Calculated properties

Crystal  Symmetry  Theory  Result
GeIr4Sc2Sn  P4/nmm  HISS  calculated band gap E_g 0.00 eV
Sc2AlC  P63/mmc  r²SCAN  total magnetic moment per atom 0.00 μB per atom